Computed values

Crystal & Space group & Method & Bulk modulus K [GPa] \\
\hline
Zr$_{3}$Mo$_{5}$N$_{3}$ (zirconium molybdenum nitride) & P4/mmm & r2SCAN meta-GGA & 264 \\